{"formula": "IrVTi2", "sg": "P4/mmm", "xc": "r2SCAN", "D(E_F) [per eV per atom]": 0.68}